Simulation summary

[Boltzmann equation in the hybrid HSE06] thiospinel MnS4Sc2, temperature: 300: mode-averaged relative phonon linewidth ⟨Γ/ω⟩ (HSE06 + BTE, 300 K) = 1.27 %, wave-like tunneling fraction of κL at 300 K from the Boltzmann transport equation with HSE06 = 3.86 %
[Boltzmann equation in the hybrid HSE06] rhombohedral Ba3Cr2S6 (space group R-3c, rhombohedral), temperature: 300: mode-averaged relative phonon linewidth ⟨Γ/ω⟩ (HSE06 + BTE, 300 K) = 2.30 %, wave-like tunneling fraction of κL at 300 K from the Boltzmann transport equation with HSE06 = 11.63 %